formula  symmetry  functional  result
La3SnSb2  No. 71  AM05  volume of the unit cell 404.6 Å³; number of formula units Z 2; volume per atom 33.71 Å³
hexagonal diamond Sn  -  PET-OMat-S (machine-learned potential)  unit cell volume 147.1 Å³; number of atoms in the cell 4
W2MoO9  No. 65  DFT (PBEsol)  conventional cell volume 359.9 Å³; number of atoms in the cell 24
NiRuTaTe2  No. 62  r²SCAN+rVV10  cell volume V 403.6 Å³; number of formula units Z 4
Rb4PtAsP  No. 12  r2SCAN meta-GGA  volume of the unit cell (28 atoms) 1094 Å³
BaKAuF6  No. 5  HSE06 hybrid DFT  conventional cell volume 356.5 Å³; number of formula units Z 2
TaNiAl6  C2  HSE06 hybrid DFT  unit cell volume 721.6 Å³; number of formula units Z 6
orthorhombic CaCl2  No. 58  r2SCAN meta-GGA  cell volume (6 atoms) 168.5 Å³
HfIrSn  F-43m  HSE06 hybrid DFT  unit cell volume (12 atoms) 253.3 Å³; volume per atom 21.11 Å³
ZrPdCuSn  No. 216  DFT (PBEsol)  unit cell volume (16 atoms) 270.2 Å³; volume per atom 16.88 Å³
HfZr3O8  No. 38  DFT (PBE)  volume of the conventional unit cell 275.8 Å³; number of formula units Z 2; volume per atom 11.49 Å³
TaBiV2O10  Pm  DFT-LDA  cell volume 186.2 Å³; number of formula units Z 1; volume per atom 13.30 Å³
Y3Mg3IrPd2  No. 189  r2SCAN meta-GGA  unit cell volume 192.2 Å³; number of atoms in the cell 9
Ca2Sn2SiP  P4mm  DFT (PBEsol)  unit cell volume 153.5 Å³; number of atoms in the cell 6
Zr3TiC4  Pm-3m  DFT (PBE)  unit-cell volume 98.99 Å³; number of formula units Z 1; volume per atom 12.37 Å³
MgLaNiSi2  No. 119  r2SCAN meta-GGA  unit cell volume (Z = 2) 184.0 Å³
Tl5Sn3Cl12  P-62m  r²SCAN+rVV10  unit cell volume (20 atoms) 604.8 Å³
BaTiBi3  No. 194  r2SCAN meta-GGA  conventional cell volume (Z = 2) 320.1 Å³
RuCo2Ag  No. 156  OFR2  volume of the unit cell (4 atoms) 51.50 Å³
In2Bi  P6/mmm  PET-OMAD-S (machine-learned potential)  volume of the conventional unit cell (Z = 1) 83.05 Å³
Co2Zn3Sb4  No. 12  r²SCAN+rVV10  volume of the unit cell 2773 Å³; number of atoms in the cell 144
HgGa2Se2S2  C2  r²SCAN+rVV10  unit cell volume (Z = 2) 335.0 Å³
BaNbS3  Pm-3m  LDA+SOC  unit cell volume (5 atoms) 111.0 Å³; volume per atom 22.20 Å³
Ta2MoCu6Al3  No. 65  DFT (PBEsol)  unit-cell volume 321.1 Å³; number of formula units Z 2; volume per atom 13.38 Å³